First-principles data

DFT-PBEsol gives Ga6NP4As (space group R3) a volume of the conventional unit cell (hexagonal axes, 36 atoms) of 672.4 Å³.
DFT-r2SCAN predicts that tetragonal Ca4Mg (space group P-42_1c) has a volume of the conventional unit cell (10 atoms) of 398.0 Å³ and a volume per atom of 39.80 Å³.
MACE-MPA-0 (machine-learned potential) gives rhombohedral ScBiAlGaO6 (space group R3) a volume of the conventional unit cell (hexagonal axes) of 339.4 Å³, a number of atoms in the cell of 30 and a volume per atom of 11.31 Å³.
r2SCAN+rVV10 predicts that tetragonal Na2BeF4 (space group I-42m) has a volume of the conventional unit cell of 206.5 Å³ and a number of formula units Z of 2.
DFT-r2SCAN gives orthorhombic NiCuAu (space group Cmcm) a volume of the conventional unit cell (Z = 4) of 158.0 Å³.
DFT-r2SCAN gives orthorhombic BiCuS3 (space group Pnma) a volume of the conventional unit cell (Z = 4) of 453.8 Å³.
DFT-PBEsol gives orthorhombic WHfO4 (space group Pmmm) a volume of the conventional unit cell of 142.0 Å³ and a number of atoms in the cell of 12.
DFT-r2SCAN gives rhombohedral La4IrCu2Si3HCl (space group R3m) a volume of the conventional unit cell (hexagonal axes, Z = 3) of 758.9 Å³.
DFT-r2SCAN gives tetragonal Nb2WZn (space group P4/mmm) a volume of the conventional unit cell (4 atoms) of 65.88 Å³.
DFT-r2SCAN predicts that tetragonal Pb5S2SeTe2 (space group I4mm) has a volume of the conventional unit cell of 624.5 Å³ and a number of atoms in the cell of 20.
DFT-PBEsol predicts that orthorhombic WTiO4 (space group Pmmm) has a volume of the conventional unit cell (12 atoms) of 129.7 Å³ and a volume per atom of 10.81 Å³.
DFT-PBEsol predicts that rhombohedral MgCdHf2O6 (space group R3) has a volume of the conventional unit cell (hexagonal axes, 30 atoms) of 362.7 Å³.
BEEF-vdW gives orthorhombic V2TaSn (space group Cmcm) a volume of the conventional unit cell (16 atoms) of 264.6 Å³.
PET-MAD-S 1.6 (machine-learned potential) predicts that tetragonal GaAlP2 (space group P-4m2) has a volume of the conventional unit cell of 81.57 Å³ and a number of atoms in the cell of 4.
r2SCAN+D3(BJ)-ATM gives orthorhombic ZrSnO4 (space group Cmmm) a volume of the conventional unit cell of 149.5 Å³, a number of atoms in the cell of 12 and a volume per atom of 12.46 Å³.
r2SCAN+D3(BJ)-ATM gives YAgSSe (space group R-3m) a volume of the conventional unit cell (hexagonal axes) of 552.6 Å³ and a number of formula units Z of 6.
MACE-MPA-0 (machine-learned potential) gives trigonal CdRhF6 (space group P-31c) a volume of the conventional unit cell of 237.6 Å³ and a number of atoms in the cell of 16.
PET-OMAD-S (machine-learned potential) gives orthorhombic SrCaSi (space group Pnma) a volume of the conventional unit cell of 350.2 Å³ and a number of formula units Z of 4.
r2SCAN+D3(BJ) gives trigonal GeSnS2Te2 (space group P-3m1) a volume of the conventional unit cell of 155.1 Å³, a number of formula units Z of 1 and a volume per atom of 25.86 Å³.
r2SCAN+rVV10 predicts that trigonal La6Co2Pt (space group P-31m) has a volume of the conventional unit cell of 289.6 Å³, a number of formula units Z of 1 and a volume per atom of 32.18 Å³.
MACE-MPA-0 (machine-learned potential) gives Li6NiCl8 (space group Fm-3m) a volume of the conventional unit cell of 1090 Å³ and a number of atoms in the cell of 60.
DFT-HSE06 predicts that LaAgTi2O6 (space group P4/mmm) has a volume of the conventional unit cell of 116.2 Å³ and a number of formula units Z of 1.
DFT-PBEsol predicts that orthorhombic ZrO2 (space group Pnma) has a volume of the conventional unit cell (Z = 4) of 251.6 Å³ and a volume per atom of 20.97 Å³.
DFT-PBEsol gives tetragonal Mg3ZrRh4 (space group P4/mmm) a volume of the conventional unit cell (8 atoms) of 121.7 Å³.